With r2SCAN with HSE06 band edges, we obtain for bismuth-site tin in orthorhombic SrBiO2Br [Cmcm] (growth conditions giving the lowest defect formation energy) an E_form at the VBM (q = 0) of 1.02 eV and an E_form at the VBM (q = -1) of 3.11 eV.